First-principles data

BaSnPCl [R3m] by PET-OMat-S (machine-learned potential) -> volume of the unit cell (hexagonal axes) 410.6 Å³, number of formula units Z 3
CaCu<sub>3</sub>PdZn<sub>2</sub> [Fmm2] by N12 -> volume of the unit cell (28 atoms) 422.7 Å³
In<sub>3</sub>Ga<sub>4</sub>PAs<sub>6</sub> [Cm] by DFT-r2SCAN -> volume of the unit cell (28 atoms) 690.7 Å³, volume per atom 24.67 Å³
In<sub>3</sub>Sb [Pmm2] by DFT (LDA) -> volume of the unit cell (Z = 1) 101.2 Å³